CaNiBN (space group P4/nmm) was studied in r2SCAN, where its mean Bader basin volume (Ca) equals 11.6 Å³, its mean Bader basin volume (Ni) equals 12.5 Å³, its mean Bader basin volume (B) equals 6.2 Å³ and its mean Bader basin volume (N) equals 16.3 Å³. Within r2SCAN, Ca4BiAsO (space group I4mm) (at 600 K) is found to have a cubic forces at classical thermal displacements percent of harmonic of 23, a four phonon percent of heat carrying phonons scattering of 12 and a tunnelling percent of conductivity of 14. a-(Ga2O3)0.286(SnO2)0.496(In2O3)0.218 was studied in r²SCAN+rVV10 (remark: a learned potential made the glass), where its harmonic heat capacity (100 K) equals 0.170 J/(g K), its harmonic heat capacity (150 K) equals 0.253 J/(g K), its harmonic heat capacity (200 K) equals 0.317 J/(g K), its harmonic heat capacity (250 K) equals 0.366 J/(g K), its harmonic heat capacity (300 K) equals 0.401 J/(g K) and its harmonic heat capacity (400 K) equals 0.447 J/(g K). Within r²SCAN+rVV10 shifted to the HSE06 gap, monoclinic KNdGeS4 (space group P21) (remark: 4f levels left out) is found to have an onset of direct absorption at 1 per μm of 3.66 eV, a computed onset above band gap of 0.34 eV, an onset of direct absorption at 10 per μm of 4.18 eV, a direct absorption at 589 nm of 0.00 per μm and an efficiency of an ideal solar cell 0.5 μm thick by direct absorption of 0.8 %. La_Sr in monoclinic Sr2TiO(PO4)2 (space group Cc) (Wyckoff position 4a (0, 0.38, 0.5)) was studied in r²SCAN with HSE06 band edges (remark: further charges may be stable), where its zero phonon line (hole capture at charge 0) equals 3.49 eV, its relaxation energy (hole capture at charge 0) equals 0.90 eV, its mean phonon energy (hole capture at charge 0) equals 92 meV, its lower bound on the Huang Rhys factor (hole capture at charge 0) equals 9.8, its classical barrier to nonradiative capture (hole capture at charge 0) equals 1.86 eV and its emission peak if radiative (hole capture at charge 0) equals 2.59 eV. The (10-10) surface of Fe7GaAl4 (space group P-3m1) (10.5 Å film) was studied in HSE06 (remark: doubtful: it includes the strain energy of another functional's geometry), where its surface energy equals 1.87 J/m². Within HSE06, MoSi2(110)/Si(001), Cl interstitial at the interface (1.12×10¹⁴/cm²) (remark: another sort of site lies lower; an idealized interface; the same calculation in r2SCAN failed its lab check) is found to have an energy relative to the main interface site (as an interstitial, in the interior of Si) of 2.44 eV, an energy relative to the main interface site (as an interstitial, in the interface) of 0.00 eV, an energy relative to the main interface site (in place of Si, in the interface) of -0.41 eV and an energy relative to the main interface site (as an interstitial, in the interior of MoSi2) of 7.95 eV. rhombohedral Lu3ScO6 (space group R-3) (300 K) was studied in r2SCAN, where its frequency below which heat is carried (50%) equals 55 cm-1 and its frequency below which heat is carried (90%) equals 102 cm-1. Within r2SCAN, tetragonal Ce2MgCu2 (space group P4/mbm) is found to have a plasma frequency of 2.21 eV, a rms Fermi velocity of 2.12 ×10⁵ m/s, a resistivity times mean free path of 24.8 ×10⁻¹⁶ Ω m², a lowest plasma frequency of 2.20 eV, a highest plasma frequency of 2.23 eV and a resistivity times mean free path along best axis of 24.4 ×10⁻¹⁶ Ω m². LiMg2CoFeS5 (space group P1) was studied in r2SCAN, where its bulk modulus equals 55 GPa. Within a learned potential, a-(Al2O3)0.545(Ta2O5)0.273(SiO2)0.182 is found to have a density of 4.500 g/cm³, a number density of 75.064 atoms/nm³ and a mean coordination of the cations of 4.676. Within r2SCAN, orthorhombic lithium metasilicate (space group Cmc21) (300 K) is found to have a frequency below which heat is carried in 100 nm grains (50%) of 128 cm-1 and a frequency below which heat is carried in 100 nm grains (90%) of 328 cm-1. Within r²SCAN with HSE06 band edges, Tb_Mg in orthorhombic MgBeO2 (space group Pna21) (remark: further charges may be stable) is found to have an emission width at 300 K (hole capture at charge 0) of 0.81 eV. orthorhombic CuInZrTe3 (space group Cmcm) was studied in r²SCAN+rVV10, where its states at the Fermi level per eV per atom of its element (Cu 3d) equals 0.011, its states at the Fermi level per eV per atom of its element (In 5s) equals 0.018, its states at the Fermi level per eV per atom of its element (In 5p) equals 0.004, its states at the Fermi level per eV per atom of its element (Zr 4d) equals 0.096, its states at the Fermi level per eV per atom of its element (Te 5s) equals 0.001 and its states at the Fermi level per eV per atom of its element (Te 5p) equals 0.025. Within r²SCAN with spin–orbit coupling, trigonal Bi4In2S9 (space group P-3c1) (remark: The undoped crystal's own electrons and holes change the coefficient by 10 μV/K or more up to 10¹⁸ per cm³ at 600 K and up to 10¹⁹ at 900 K, and the second set's often at heavier doping and lower temperature too. Those values hang on the gap, and on giving electrons and holes the same relaxation time. r2SCAN usually makes a gap too narrow. HSE06 gives these bands a gap of 0.86 eV) is found to have a undoped conductivity over relaxation time (a, 300 K) of 8e-06 ×10¹⁸ per Ω m s, a undoped conductivity over relaxation time (a, 600 K) of 0.0089 ×10¹⁸ per Ω m s and a undoped conductivity over relaxation time (a, 900 K) of 0.12 ×10¹⁸ per Ω m s. monoclinic CuSnTe2 (space group P2/m) was studied in r²SCAN+rVV10, where its nearest neighbours (Cu–Te) equals 2.54 Å and its nearest neighbours (Sn–Te) equals 3.01 Å. tetragonal Sc3RuRh2 (space group P4/mmm) was studied in r2SCAN, where its elastic constant (C11) equals 259 GPa, its elastic constant (C12) equals 100 GPa, its elastic constant (C13) equals 93.1 GPa, its elastic constant (C33) equals 268 GPa, its elastic constant (C44) equals 55.7 GPa and its elastic constant (C66) equals 54.4 GPa. V_In[0] in tetragonal magnesium indium selenide (space group P-42m) (28-atom supercell) was studied in LDA, where its computed widest gap near the Fermi level equals 0.864 eV and its computed gap between filled and empty levels equals 0.000 eV. MgZnAl6 (space group Amm2) was studied in r2SCAN, where its bulk modulus equals 81 GPa. Within LDA, orthorhombic MnFe3Pt (space group Fmm2) (remark: doubtful: the cells may differ in a second way, such as a distortion that only some of them made, so their differences needn't come from the stated change) is found to have a density of states within about 0.4 eV of the Fermi level of 1.167 states/eV per atom, a spin polarisation near the Fermi level of -5.38 % and a largest spin moment on one atom of 2.753 μB. Within HSE06, rhombohedral AlIrF6 (space group R-3) is found to have a computed band gap of 4.56 eV. Within r²SCAN+rVV10, Fm-3m Ag(111) on Pm-3m Ni3Si(111) is found to have a work of separation of 2.71 J/m², a shortest distance across of 2.49 Å and a contact potential of -0.596 eV. Within r2SCAN, rhombohedral Pd3Ag2Sb2 (space group R-3m) is found to have a shear modulus of 16.9 GPa, a Young's modulus of 48.1 GPa, a Poisson ratio of 0.43, a density of 10.1 g/cm³, a hydrostatic bulk modulus of 106 GPa and a universal anisotropy index of 18. Within r2SCAN, BaCuZnSn2 (space group I-4m2) is found to have a resistivity times mean free path along worst axis of 21.5 ×10⁻¹⁶ Ω m².